Computed values

Crystal	Symmetry	Functional	Result
Hf2NiGe2	C2/m	r2SCAN	elastic constant C11 278 GPa; elastic constant C12 128 GPa; elastic constant C13 79.9 GPa; elastic constant C22 238 GPa; elastic constant C23 125 GPa; elastic constant C33 267 GPa
Sr2Ir4Ge3As	P-4m2	r2SCAN	elastic constant C11 194 GPa; elastic constant C12 119 GPa; elastic constant C13 106 GPa; elastic constant C33 190 GPa; elastic constant C44 57.6 GPa; elastic constant C66 51.4 GPa
La8CoAg2	C2/m	r2SCAN	elastic constant C44 20.0 GPa; elastic constant C55 11.9 GPa; elastic constant C66 5.3 GPa; elastic constant C15 -2.2 GPa; elastic constant C25 -2.4 GPa; elastic constant C35 1.5 GPa
lanthanum pentaphosphide	P2_1/m	r2SCAN	elastic constant C11 77.1 GPa; elastic constant C12 35.6 GPa; elastic constant C13 37.9 GPa; elastic constant C22 156 GPa; elastic constant C23 37.1 GPa; elastic constant C33 122 GPa
Nb3Fe8Zn	R3m	r2SCAN	elastic constant C11 285 GPa; elastic constant C12 99.9 GPa; elastic constant C13 85.6 GPa; elastic constant C33 302 GPa; elastic constant C44 86.9 GPa; elastic constant C14 -19.0 GPa
Sr2ScSbO6	P21/c	r2SCAN	elastic constant C11 278 GPa; elastic constant C12 102 GPa; elastic constant C13 110 GPa; elastic constant C22 279 GPa; elastic constant C23 85.5 GPa; elastic constant C33 279 GPa
La2RhIrIn4	Amm2	r2SCAN	elastic constant C11 99.2 GPa; elastic constant C12 88.1 GPa; elastic constant C13 64.6 GPa; elastic constant C22 130 GPa; elastic constant C23 57.5 GPa; elastic constant C33 130 GPa
Na3Al(PO4)2	C2/m	r2SCAN	elastic constant C46 20.0 GPa